Calculated properties

Mg$_2$Pd$_4$Zn$_3$ (C2/m, no. 12) by r2SCAN meta-GGA → interband ε2 (3 eV) 6.2, interband ε2 (5 eV) 5.8
Li$_4$O$_{12}$Te$_3$Ti (P2, no. 3) by r2SCAN meta-GGA → hole mass (at 4° from [101]) 2.9 m_e, hole mass (along b) 3.0 m_e, hole mass (at 2° from [10−1]) 9.0 m_e